Simulation summary

Calculations on monoclinic Rb2CuV2O12P2 [P2_1/c, no. 14] with DFT (r2SCAN) yield an energy above hull of 0.0 meV/atom, a cohesive energy of 5.25 eV/atom and a density of 3.63 g/cm³.
With r2SCAN+rVV10, we obtain for monoclinic C10H12MnN2O8S2 [P2_1/c, no. 14] an energy above hull of 204 meV/atom, a cohesive energy of 4.77 eV/atom and a density of 1.97 g/cm³.
Calculations on K2P3 [Fmmm] with r2SCAN+rVV10 yield an energy above hull of 0.0 meV/atom, a cohesive energy of 3.06 eV/atom and a density of 2.03 g/cm³.
With r2SCAN+U+rVV10, we obtain for trigonal CrCaKBr6 [P-31c, no. 163] an energy above hull of 46 meV/atom and a density of 3.48 g/cm³.